{"formula": "Co1 O4 Te1", "sg": "P21/c", "case": "calculated at 300 K", "xc": "r²SCAN+U", "frequency at which the normalised accumulated lattice thermal conductivity reaches 50% [cm⁻¹]": 90, "frequency at which the normalised accumulated lattice thermal conductivity reaches 90% [cm⁻¹]": 197}
{"formula": "CaGeSiO5", "sg": "C2/c", "case": "at 600 K", "xc": "r²SCAN", "frequency at which the normalised accumulated lattice thermal conductivity reaches 50% [cm⁻¹]": 80, "frequency at which the normalised accumulated lattice thermal conductivity reaches 90% [cm⁻¹]": 322}
{"formula": "Al1 K1 O12 P4", "sg": "C2/m", "case": "calculated at 600 K", "xc": "r²SCAN", "frequency at which the normalised accumulated lattice thermal conductivity reaches 90% [cm⁻¹]": 611}
{"formula": "F6 O4 Sr1 Zr3", "sg": "Fm-3m", "case": "calculated at 300 K", "xc": "r²SCAN", "frequency at which the normalised accumulated lattice thermal conductivity reaches 50% [cm⁻¹]": 74, "frequency at which the normalised accumulated lattice thermal conductivity reaches 90% [cm⁻¹]": 245}
{"formula": "cadmium zinc tin antimonide CdZnSn2Sb4", "sg": "I-4", "case": "calculated at 600 K", "xc": "r²SCAN+rVV10", "frequency at which the normalised accumulated lattice thermal conductivity reaches 50% [cm⁻¹]": 26, "frequency at which the normalised accumulated lattice thermal conductivity reaches 90% [cm⁻¹]": 72}
{"formula": "yttrium copper oxide YCuO3", "sg": "Pbcm", "case": "calculated at 600 K", "xc": "r²SCAN", "frequency at which the normalised accumulated lattice thermal conductivity reaches 50% [cm⁻¹]": 72, "frequency at which the normalised accumulated lattice thermal conductivity reaches 90% [cm⁻¹]": 219}
{"formula": "intermetallic CsSn", "sg": "P-43n", "case": "calculated at 300 K", "xc": "r²SCAN", "frequency at which the normalised accumulated lattice thermal conductivity reaches 50% [cm⁻¹]": 11, "frequency at which the normalised accumulated lattice thermal conductivity reaches 90% [cm⁻¹]": 25}